When D022 niobium trialuminide is calculated with PET-OMat-S (machine-learned potential), the volume of the conventional unit cell is 128.2 Å³ and the number of atoms in the cell is 8. We ran r2SCAN+U on F8Fe2Mn3O2 (P4_2/mnm, no. 136) and found that its volume of the conventional unit cell is 364.5 Å³ and its number of atoms in the cell is 30. We ran GAM on PdRu3Sc4 (P4/mmm, no. 123) and found that its conventional cell volume (Z = 1) is 138.0 Å³ and its volume per atom is 17.25 Å³. We ran r2SCAN+rVV10 on LaAgSn2Se4 (P2/m) and found that its unit-cell volume (8 atoms) is 213.7 Å³. We ran DFT (LDA) on r-boron nitride (R3m, no. 160) and found that its cell volume V (hexagonal axes) is 51.91 Å³ and its number of formula units Z is 3. We ran DFT-r2SCAN on PtSe (P4_2/mmc, no. 131) and found that its unit-cell volume (Z = 2) is 86.65 Å³. We ran DFT-PBEsol on MgSnN2 (magnesium tin nitride) (P3m1, no. 156) and found that its cell volume V is 56.15 Å³ and its number of atoms in the cell is 4. When InSc2Se4 (Cmcm, no. 63) is calculated with r2SCAN+rVV10, the conventional cell volume is 655.8 Å³ and the number of formula units Z is 4. When Al6CoNi3W6 (P-6, no. 174) is calculated with SevenNet-0 (machine-learned potential), the cell volume V (16 atoms) is 232.0 Å³. We ran DFT-PBEsol on Ca2GeTe3 (Immm) and found that its unit cell volume is 354.8 Å³ and its number of formula units Z is 2. We ran PBEsol+D4+SOC on Ca2SeF2 (I4/mmm) and found that its volume of the unit cell (10 atoms) is 168.8 Å³ and its volume per atom is 16.88 Å³. When Y4Sc2InGaN8 (Cm) is calculated with CHGNet 0.3.0 (machine-learned potential), the volume of the conventional unit cell is 423.8 Å³, the number of formula units Z is 2 and the volume per atom is 13.24 Å³.